First-principles data

compound, space group, theory, result
W4Ni2C, Fd-3m, r²SCAN, unit cell volume (Z = 16) 1422 Å³
InMoS2, P-6m2, vdW-DF3-opt2, unit cell volume 80.64 Å³; number of atoms in the cell 4